PET-OMAD-S (machine-learned potential) gives Hf2C (hafnium carbide) (space group R-3m) a lowest optical phonon at the zone centre (negative if imaginary) of 133.1 cm⁻¹, a mean linear thermal expansion coefficient at 300 K of -0.249 10⁻⁶/K, a mean Grüneisen parameter at 300 K of -0.045, a heat capacity at constant pressure at 300 K of 61.95 J/(mol K) and an entropy at 298.15 K of 82.77 J/(mol K).